Computed values

Pr5GeSi2 [I4/mcm, #140] by r2SCAN meta-GGA => energy above hull 1 meV/atom, states at Fermi level 0.62 per eV per atom, unenhanced Sommerfeld coefficient 11.68 mJ/(mol K²), density 6.28 g/cm³, net moment without 4f moments 0.97 μB per formula unit
TiMn2C [P4/nmm, #129] by r2SCAN meta-GGA => energy above hull 16 meV/atom, cohesive energy 5.16 eV/atom, states at Fermi level 0.40 per eV per atom, unenhanced Sommerfeld coefficient 3.76 mJ/(mol K²), density 5.83 g/cm³
Sc5Co2AgIn2 [P4/mbm, #127] by r2SCAN meta-GGA => energy above hull 119 meV/atom, cohesive energy 4.04 eV/atom, states at Fermi level 0.51 per eV per atom, unenhanced Sommerfeld coefficient 12.1 mJ/(mol K²), density 5.77 g/cm³
Nb6MoCr [I4/mmm, #139] by r2SCAN meta-GGA => energy above hull 69 meV/atom, cohesive energy 5.93 eV/atom, states at Fermi level 0.99 per eV per atom, unenhanced Sommerfeld coefficient 18.72 mJ/(mol K²), density 8.60 g/cm³
HoCo3B2 [P6/mmm, #191] by r2SCAN meta-GGA => energy above hull 15 meV/atom, states at Fermi level 0.32 per eV per atom, unenhanced Sommerfeld coefficient 4.50 mJ/(mol K²), density 9.46 g/cm³, net moment without 4f moments 0.00 μB per formula unit
Hf2Cd [I4/mmm] by r2SCAN meta-GGA => energy above hull 0.0 meV/atom, cohesive energy 4.69 eV/atom, states at Fermi level 0.54 per eV per atom, unenhanced Sommerfeld coefficient 3.84 mJ/(mol K²), density 12.03 g/cm³, formation energy with spin-orbit coupling -0.091 eV/atom
Co2CrGe [P4/mmm, #123] by r2SCAN meta-GGA => energy above hull 86 meV/atom, cohesive energy 4.22 eV/atom, states at Fermi level 0.31 per eV per atom, unenhanced Sommerfeld coefficient 2.92 mJ/(mol K²), density 8.71 g/cm³
Cu6TiNbS8 [P-4m2] by r2SCAN meta-GGA => energy above hull 13 meV/atom, cohesive energy 4.36 eV/atom, states at Fermi level 0.62 per eV per atom, unenhanced Sommerfeld coefficient 23.5 mJ/(mol K²), density 3.94 g/cm³